{"formula": "TlMnF6", "sg": "P-1", "xc": "r2SCAN+U", "nearest neighbours (Mn–F) [Å]": 1.86, "nearest neighbours (Tl–F) [Å]": 2.07}